Computed values

CdGa$_{4}$Bi$_{4}$Se (space group R3m) / LDA / volume of the unit cell (hexagonal axes): 899.5 Å³ / number of formula units Z: 3
Ga$_{5}$P$_{2}$As$_{2}$Sb (space group R3m) / GFN1-xTB (tight binding) / cell volume V (hexagonal axes): 728.3 Å³ / number of formula units Z: 3
Zn$_{3}$STe$_{2}$ (space group Imm2) / PET-OMat-S (machine-learned potential) / unit cell volume (12 atoms): 313.7 Å³
In$_{2}$Sn (space group Fm$\bar{3}$m) / optB86b-vdW / cell volume: 371.7 Å³ / number of atoms in the cell: 12
VMoS4F (space group C2/m) / r2SCAN+rVV10 / conventional cell volume: 1543 Å³ / number of atoms in the cell: 84 / volume per atom: 18.37 Å³
NbGe$_{6}$ (space group P$\bar{1}$) / r2SCAN / volume of the conventional unit cell: 1401 Å³ / number of atoms in the cell: 70
Ge$_{4}$SSe$_{3}$ (space group R$\bar{3}$m) / rev-vdW-DF2 / unit-cell volume (hexagonal axes): 537.1 Å³ / number of atoms in the cell: 24 / volume per atom: 22.38 Å³
KNa$_{2}$Au$_{3}$SbAs (space group R3m) / r2SCANh / unit cell volume (hexagonal axes): 606.2 Å³ / number of atoms in the cell: 24
UFeSi (space group Pnma) / r2SCAN / unit cell volume: 187.7 Å³ / number of atoms in the cell: 12
Ga$_{4}$P$_{3}$Sb (space group P3m1) / PBEsol / volume of the unit cell: 176.4 Å³ / number of formula units Z: 1
CuAg$_{2}$O (space group C2/m) / MACE-MPA-0 (machine-learned potential) / cell volume V (16 atoms): 226.2 Å³
ZrNi2Sb2 (space group I4/mmm) / LDA / unit cell volume: 172.0 Å³ / number of atoms in the cell: 10 / volume per atom: 17.20 Å³
BeAg₂GeTe₃S (space group P1) / MACE-MPA-0 (machine-learned potential) / volume of the unit cell (Z = 1): 214.5 Å³ / volume per atom: 26.81 Å³
CdSc4Ir2 (space group R-3m) / MACE-MPA-0 (machine-learned potential) / unit cell volume (hexagonal axes): 419.7 Å³ / number of formula units Z: 3 / volume per atom: 19.98 Å³
Er$_{5}$Pt$_{3}$ (space group P6$_{3}$/mcm) / r2SCAN / conventional cell volume: 363.5 Å³ / number of atoms in the cell: 16
Ni3WB4 (space group Cm) / PBEsol / cell volume: 138.5 Å³ / number of formula units Z: 2
rock-salt CaO (space group Fm-3m) / rev-vdW-DF2 / cell volume: 110.7 Å³ / number of atoms in the cell: 8 / volume per atom: 13.83 Å³
NpFe2Si2 (space group I4/mmm) / r2SCAN / unit cell volume (10 atoms): 157.1 Å³
Ba$_{2}$Ca$_{3}$As$_{2}$O$_{2}$ (space group I4/mmm) / PBEsol / unit cell volume (Z = 2): 432.8 Å³ / volume per atom: 24.04 Å³
Pt$_{3}$PdSi$_{4}$ (space group Pm) / MACE-MPA-0 (machine-learned potential) / cell volume V: 120.7 Å³ / number of atoms in the cell: 8 / volume per atom: 15.08 Å³
Ti$_{4}$GaC$_{2}$O (space group P$\bar{6}$m2) / MACE-MPA-0 (machine-learned potential) / unit cell volume (Z = 1): 94.86 Å³
manganese(IV) sulfate (Mn(SO$_{4}$)$_{2}$) (space group P$\bar{3}$) / r2SCAN+U+rVV10 / unit cell volume: 127.7 Å³ / number of formula units Z: 1 / volume per atom: 11.61 Å³
cadmium telluride (CdTe) (space group Pnnm) / r2SCAN+rVV10 / unit cell volume (8 atoms): 271.6 Å³
Hf$_{4}$AlN$_{3}$ (space group P6$_{3}$/mmc) / MACE-MPA-0 (machine-learned potential) / unit cell volume: 218.2 Å³ / number of atoms in the cell: 16